First-principles data

[PBEsol] Hf3VCN3 [Pmmm]: unit cell volume = 88.21 Å³, number of atoms in the cell = 8, volume per atom = 11.03 Å³
[r2SCAN] Li₂CaSn₂Te₄ [R3̄m]: unit cell volume (hexagonal axes) = 803.8 Å³, number of formula units Z = 3